Simulation summary

r2SCAN meta-GGA predicts that monoclinic Co$_2$Sc$_3$ [#12] has a unit-cell volume of 361.8 Å³, a number of atoms in the cell of 20 and a volume per atom of 18.09 Å³.
DFT-LDA gives orthorhombic Cl$_3$KNa$_2$ [#71] a unit-cell volume (12 atoms) of 279.7 Å³.
r2SCAN-L gives AsCNb$_2$ MAX phase a unit-cell volume of 115.7 Å³ and a number of atoms in the cell of 8.
r2SCAN meta-GGA predicts that orthorhombic Cr$_3$In$_2$O$_{12}$ [#60] has a unit-cell volume (Z = 4) of 1107 Å³ and a volume per atom of 16.28 Å³.